Calculated properties

PBEsol gives Ca<sub>3</sub>PBi (space group No. 25) a cell volume V of 167.5 Å³ and a number of formula units Z of 1.
LDA predicts that Cs<sub>2</sub>RbPF<sub>6</sub> (space group No. 225) has a cell volume V of 728.2 Å³ and a number of formula units Z of 4.
MACE-MPA-0 (machine-learned potential) predicts that Na<sub>3</sub>AlGa<sub>2</sub>O<sub>6</sub> (space group No. 12) has a cell volume V of 248.8 Å³, a number of atoms in the cell of 24 and a volume per atom of 10.37 Å³.
PBE gives TaTe<sub>5</sub> (space group No. 63) a cell volume V (24 atoms) of 831.8 Å³.